{"compound": "hexagonal In₂ZrSi₃O₉", "space_group": "P6₃/m", "method": "r2SCAN", "unit cell volume [Å³]": 432.3, "number of atoms in the cell": 30}
{"compound": "Sr2Ca(PO4)2", "space_group": "R-3m", "method": "r2SCAN", "unit cell volume (hexagonal axes) [Å³]": 483.6, "number of formula units Z": 3}
{"compound": "trigonal Nb₄BCP₂", "space_group": "P3̄m1", "method": "PBEsol", "cell volume V (8 atoms) [Å³]": 108.4}
{"compound": "tetragonal lithium nitride hydride", "space_group": "I4₁/a", "method": "PET-MAD-S 1.6 (machine-learned potential)", "volume of the conventional unit cell (Z = 4) [Å³]": 230.4, "volume per atom [Å³]": 9.598}
{"compound": "cubic NiAl₁₂", "space_group": "Im3̄", "method": "MACE-MPA-0 (machine-learned potential)", "volume of the conventional unit cell [Å³]": 419.8, "number of atoms in the cell": 26}
{"compound": "rhombohedral Ga₄AlPSb₄", "space_group": "R3m", "method": "r2SCAN", "unit cell volume (hexagonal axes) [Å³]": 816.1, "number of atoms in the cell": 30, "volume per atom [Å³]": 27.20}
{"compound": "monoclinic In₃GaAs₃Sb", "space_group": "Pm", "method": "PET-OMAD-S (machine-learned potential)", "cell volume [Å³]": 226.9, "number of formula units Z": 1}
{"compound": "NaCl-type lithium iodide", "method": "LAK", "conventional cell volume [Å³]": 227.7, "number of atoms in the cell": 8, "volume per atom [Å³]": 28.46}
{"compound": "tetragonal TiNbCu₃Al₃", "space_group": "P4mm", "method": "HSE06", "unit cell volume (8 atoms) [Å³]": 117.3}
{"compound": "CuZr2", "space_group": "I4/mmm", "method": "SevenNet-0 (machine-learned potential)", "volume of the unit cell [Å³]": 116.9, "number of atoms in the cell": 6}
{"compound": "monoclinic RbK₃Np₂Se₆", "space_group": "C2/m", "method": "r²SCAN+rVV10", "volume of the unit cell [Å³]": 755.0, "number of formula units Z": 2}
{"compound": "orthorhombic Nb₂WSi₆", "space_group": "C222", "method": "r2SCAN", "cell volume V (18 atoms) [Å³]": 254.2}
{"compound": "RbKPo", "space_group": "I-4m2", "method": "PET-MAD-S 1.6 (machine-learned potential)", "cell volume V [Å³]": 309.4, "number of formula units Z": 2}
{"compound": "Rh5Au", "space_group": "P4/mmm", "method": "r²SCAN+rVV10", "cell volume V [Å³]": 85.16, "number of atoms in the cell": 6}
{"compound": "monoclinic RePdP₂", "space_group": "C2/m", "method": "r²SCAN+rVV10", "unit cell volume [Å³]": 249.6, "number of formula units Z": 4}
{"compound": "Y4TeSe3At4", "space_group": "Cm", "method": "SCAN+rVV10", "volume of the unit cell [Å³]": 858.4, "number of formula units Z": 2}